Calculated properties

r²SCAN predicts that monoclinic Sc<sub>6</sub>CSe<sub>3</sub> (space group P2<sub>1</sub>/c, monoclinic) has a 3d orbital population per Sc atom (occupied states) of 1.9, a centroid of the occupied Sc 3d PDOS (E<sub>F</sub> = 0) of -2.13 eV, a 2p orbital population per C atom (occupied states) of 3.5, a centroid of the occupied C 2p PDOS (E<sub>F</sub> = 0) of -2.77 eV, a 4p orbital population per Se atom (occupied states) of 4.7 and a centroid of the occupied Se 4p PDOS (E<sub>F</sub> = 0) of -5.07 eV.